Calculated properties

According to DFT-r2SCAN, BaY2Pt9 (R-3m) has a reflectance at 450 nm of 55 %, a reflectance at 550 nm of 60 %, a reflectance at 633 nm of 61 % and a reflectance at 650 nm of 61 %.
At the DFT-r2SCAN level, CaLaPt10Sb2 (R-3) shows a reflectance at 450 nm of 58 %, a reflectance at 550 nm of 56 %, a reflectance at 633 nm of 59 % and a reflectance at 650 nm of 59 %.
According to DFT-r2SCAN, PdLaAs (P6_3/mmc, No. 194) has a reflectance at 450 nm of 38 %, a reflectance at 550 nm of 47 %, a reflectance at 633 nm of 51 % and a reflectance at 650 nm of 52 %.
According to DFT-r2SCAN, NiY2Sb2 (P6_3/mmc, No. 194) has a reflectance at 450 nm of 41 %, a reflectance at 550 nm of 41 %, a reflectance at 633 nm of 44 % and a reflectance at 650 nm of 43 %.
At the DFT-r2SCAN level, Cu2Pd4Ca (I4/mmm, No. 139) shows a reflectance at 450 nm of 46 %, a reflectance at 550 nm of 51 %, a reflectance at 633 nm of 53 % and a reflectance at 650 nm of 54 %.
According to DFT-r2SCAN, Cu8K3Se6 (C2/m, No. 12) has a reflectance at 450 nm of 23 %, a reflectance at 550 nm of 26 %, a reflectance at 633 nm of 24 % and a reflectance at 650 nm of 24 %.
According to DFT-r2SCAN, AlCr2B2 (P4/mbm, No. 127) has a reflectance at 450 nm of 50 %, a reflectance at 550 nm of 60 %, a reflectance at 633 nm of 58 % and a reflectance at 650 nm of 57 %.
At the DFT-r2SCAN level, AuAg5Mg2 (Pbam, No. 55) shows a reflectance at 450 nm of 71 %, a reflectance at 550 nm of 74 %, a reflectance at 633 nm of 90 % and a reflectance at 650 nm of 92 %.
At the DFT-r2SCAN level, Sr2CuZn7 (P-4m2) shows a reflectance at 450 nm of 68 %, a reflectance at 550 nm of 71 %, a reflectance at 633 nm of 73 % and a reflectance at 650 nm of 75 %.
According to DFT-r2SCAN, Rh9Ti3Y3Si2 (P-62m, No. 189) has a reflectance at 450 nm of 50 %, a reflectance at 550 nm of 51 %, a reflectance at 633 nm of 52 % and a reflectance at 650 nm of 53 %.
At the DFT-r2SCAN level, PdCoFe2N (P4/mmm, No. 123) shows a reflectance at 450 nm of 50 %, a reflectance at 550 nm of 48 %, a reflectance at 633 nm of 49 % and a reflectance at 650 nm of 50 %.
At the DFT-r2SCAN level, Al11PdCa (C2/m, No. 12) shows a reflectance at 450 nm of 79 %, a reflectance at 550 nm of 78 %, a reflectance at 633 nm of 77 % and a reflectance at 650 nm of 78 %.
According to DFT-r2SCAN, Al4ZnSc5 (P4/mmm, No. 123) has a reflectance at 450 nm of 54 %, a reflectance at 550 nm of 59 %, a reflectance at 633 nm of 60 % and a reflectance at 650 nm of 60 %.
At the DFT-r2SCAN level, Zn2Sc3Y (Pmc2_1, No. 26) shows a reflectance at 450 nm of 51 %, a reflectance at 550 nm of 52 %, a reflectance at 633 nm of 58 % and a reflectance at 650 nm of 58 %.
According to DFT-r2SCAN, L12 ScGa3 (Pm-3m) has a reflectance at 450 nm of 70 %, a reflectance at 550 nm of 70 %, a reflectance at 633 nm of 67 % and a reflectance at 650 nm of 67 %.
At the DFT-r2SCAN level, VCuSb (I4/mmm) shows a reflectance at 450 nm of 49 %, a reflectance at 550 nm of 46 %, a reflectance at 633 nm of 47 % and a reflectance at 650 nm of 47 %.
At the r2SCAN+rVV10 level, Au2ZnSiTe4 (I-42m, No. 121) shows a reflectance at 450 nm of 37 %, a reflectance at 550 nm of 35 %, a reflectance at 633 nm of 33 % and a reflectance at 650 nm of 33 %.
According to DFT-r2SCAN, PtZrCa (P4/nmm, No. 129) has a reflectance at 450 nm of 26 %, a reflectance at 550 nm of 53 %, a reflectance at 633 nm of 51 % and a reflectance at 650 nm of 51 %.
At the DFT-r2SCAN level, RuZr3 (P4/mmm, No. 123) shows a reflectance at 450 nm of 55 %, a reflectance at 550 nm of 55 %, a reflectance at 633 nm of 55 % and a reflectance at 650 nm of 54 %.
At the DFT-r2SCAN level, ZnAuSc2 (P4/mmm, No. 123) shows a reflectance at 450 nm of 40 %, a reflectance at 550 nm of 41 %, a reflectance at 633 nm of 48 % and a reflectance at 650 nm of 49 %.
At the DFT-r2SCAN level, NiRh4ZnAl2 (P4/mmm) shows a reflectance at 450 nm of 55 %, a reflectance at 550 nm of 58 %, a reflectance at 633 nm of 59 % and a reflectance at 650 nm of 59 %.
According to DFT-r2SCAN, Ir2Y3 (R-3c, No. 167) has a reflectance at 450 nm of 49 %, a reflectance at 550 nm of 47 %, a reflectance at 633 nm of 48 % and a reflectance at 650 nm of 48 %.
According to r2SCAN+rVV10, GaNiSrBa (R3m, No. 160) has a reflectance at 450 nm of 51 %, a reflectance at 550 nm of 56 %, a reflectance at 633 nm of 61 % and a reflectance at 650 nm of 61 %.
At the DFT-r2SCAN level, CoFe2Zr3 (Cmmm, No. 65) shows a reflectance at 450 nm of 50 %, a reflectance at 550 nm of 52 %, a reflectance at 633 nm of 52 % and a reflectance at 650 nm of 52 %.